Computed values

At the PET-OMat-S (machine-learned potential) level, HfSi5C5Sn (space group No. 156) shows a unit-cell volume (12 atoms) of 158.0 Å³.
According to r2SCAN, MgHfBi (space group No. 129) has a volume of the conventional unit cell of 143.3 Å³ and a number of atoms in the cell of 6.
According to r2SCAN, PtCu7 (space group Fm-3m) has a cell volume V (Z = 4) of 385.0 Å³.
At the PBEsol level, WGe (space group No. 129) shows a cell volume of 60.20 Å³ and a number of atoms in the cell of 4.
According to PBEsol, CaHg2Zn2Se5 (space group No. 119) has a unit-cell volume (Z = 2) of 542.2 Å³ and a volume per atom of 27.11 Å³.
According to PET-OMAD-S (machine-learned potential), InGa2P2As (space group No. 44) has a unit cell volume (12 atoms) of 270.8 Å³.
According to r2SCAN, AgGaSn (space group No. 160) has a cell volume V (hexagonal axes) of 191.2 Å³ and a number of formula units Z of 3.
At the PBEsol level, VTaCN (space group No. 187) shows a volume of the conventional unit cell (Z = 1) of 45.55 Å³.
According to r2SCAN, Hf2Ir2Co2InSi (space group No. 115) has a unit-cell volume of 122.6 Å³, a number of formula units Z of 1 and a volume per atom of 15.32 Å³.
According to r2SCAN, ScMn4Be8 (space group No. 139) has a unit-cell volume (Z = 2) of 267.8 Å³ and a volume per atom of 10.30 Å³.
According to PBE, ordered Ca0.5Ba0.5S (space group No. 166) has a volume of the conventional unit cell (hexagonal axes, 12 atoms) of 338.3 Å³.
At the PBEsol level, BaSr2FeO5 (space group No. 71) (remark: doubtful) shows a volume of the conventional unit cell (18 atoms) of 254.1 Å³ and a volume per atom of 14.12 Å³.